{"formula": "LiBO2", "sg": "Cmc21", "xc": "r2SCAN", "unit-cell volume [Å³]": 152.0, "number of atoms in the cell": 16}
{"formula": "Ba2InO", "sg": "Cmcm", "xc": "r2SCAN+rVV10", "cell volume V (16 atoms) [Å³]": 459.8, "volume per atom [Å³]": 28.74}
{"formula": "Ca6Co5O15", "sg": "C2", "xc": "r2SCAN+U", "unit cell volume (52 atoms) [Å³]": 586.0}
{"formula": "PbNbS2", "sg": "P63/mmc", "xc": "r2SCAN", "cell volume (8 atoms) [Å³]": 176.5}
{"formula": "KSbS", "sg": "P21/m", "xc": "PBEsol", "conventional cell volume (6 atoms) [Å³]": 206.4}
{"formula": "ZrAg2Cl6", "sg": "R-3, rhombohedral", "xc": "vdW-DF3-opt1", "volume of the conventional unit cell (hexagonal axes) [Å³]": 634.4, "number of atoms in the cell": 27}
{"formula": "NaTaKr2F6", "sg": "Fm-3m", "xc": "r2SCAN+rVV10", "unit cell volume [Å³]": 704.4, "number of atoms in the cell": 40}
{"formula": "AgYBa2O5", "sg": "P4/mmm, tetragonal", "xc": "r2SCAN", "cell volume [Å³]": 151.6, "number of atoms in the cell": 9, "volume per atom [Å³]": 16.84}